[r²SCAN+U] NiVB2O6 in P-1: elastic tensor component C24 = 30.5 GPa, elastic tensor component C25 = 2.3 GPa, elastic tensor component C26 = 20.3 GPa, elastic tensor component C34 = -1.5 GPa, elastic tensor component C35 = 1.2 GPa, elastic tensor component C36 = 1.8 GPa
[r2SCAN] Pt10LaCaSb2 in R-3: Sb 5s orbital occupancy per atom = 1.6, DOS-weighted average of E − E_F over occupied Sb 5s states = -10.14 eV, Sb 5p orbital occupancy per atom = 3.2, DOS-weighted average of E − E_F over occupied Sb 5p states = -4.66 eV
[r²SCAN+rVV10 with HSE06 band edges] Fm-3m Xe(111) on P2/c YTaO4(010): valence band offset of Xe with respect to YTaO4 = 0.473 eV, conduction band offset of Xe with respect to YTaO4 = 1.81 eV
[r²SCAN+U] SrCaVP2O8 in P-1: elastic tensor component C11 = 144 GPa, elastic tensor component C12 = 50.7 GPa, elastic tensor component C13 = 63.0 GPa, elastic tensor component C22 = 130 GPa, elastic tensor component C23 = 51.3 GPa, elastic tensor component C33 = 140 GPa
[r²SCAN shifted to the HSE06 gap] Cs2LiCrC6N6 in Fm-3m: direct optical absorption onset E_onset at 10 μm⁻¹ = 4.87 eV, direct optical absorption coefficient α at λ = 589 nm = 0.00 per μm, ideal PCE at 0.5 μm absorber thickness (direct transitions only) = 0.0 %
[r²SCAN+rVV10] LaAuTe2 in Pm: E_hull = 129 meV/atom, cohesive energy (E_coh) = 4.36 eV per atom, mass density = 8.09 g cm⁻³, spin-orbit-corrected formation energy per atom = -1.101 eV per atom
[revM06] HgMgTe2 in R3m: cell volume per atom = 34.2 Å³/atom
[r2SCAN] PtMg4 in Pbam: average Bader volume of Mg = 10.8 Å3, average Bader volume of Pt = 60.0 Å3
[r²SCAN+rVV10 and r²SCAN] NH4Be2BO3F2 in R3 (remark: signs depend on the cell's orientation): piezoelectric matrix element d11 (strain-charge form) = 0.0 pC/N, piezoelectric matrix element d14 (strain-charge form) = 1.7 pC/N, piezoelectric matrix element d15 (strain-charge form) = -1.5 pC/N, piezoelectric matrix element d22 (strain-charge form) = -0.4 pC/N, piezoelectric matrix element d31 (strain-charge form) = -0.1 pC/N, piezoelectric matrix element d33 (strain-charge form) = -6.3 pC/N
[HSE06 + SOC] MgSb2Te4 in R-3m, holes: S at carrier concentration 1e+18 cm⁻³ and T = 300 K = 349 μV K⁻¹, S at carrier concentration 1e+19 cm⁻³ and T = 300 K = 176 μV K⁻¹, S at carrier concentration 1e+20 cm⁻³ and T = 300 K = 74 μV K⁻¹, S at carrier concentration 1e+21 cm⁻³ and T = 300 K = 58 μV K⁻¹
[PBEsol] Cu2Pd4YSi in R-3m, +0.75% (0001) biaxial strain: computed band gap E_g = 0.00 eV
[r²SCAN with HSE06 band edges] Al2Si2O7 in C2/c, oxygen vacancy (V_O), at (0.21, 0.42, 0.11), Wyckoff 8f, defect E_form minimized over allowed chemical potentials (remark: further charges may be stable): formation energy (E_F = E_g/2) = 1.57 eV
[r2SCAN] NiBa2Ge2 in C2/m: magnetization M = 0.00 Bohr magnetons per atom
[PET-MAD-S 1.6 (machine-learned potential)] cinnabar CdTe, +1.2% (10-10) biaxial strain: lowest zone-center optical phonon frequency (negative if imaginary) = 27.44 1/cm
[r2SCAN] AgZn7 in Fm-3m: imaginary dielectric function ε_2 (interband only) at 3 eV = 4.7, imaginary dielectric function ε_2 (interband only) at 5 eV = 2.3
[r2SCAN] CoZr in Pnma: magnetization M = 0.00 Bohr magnetons per atom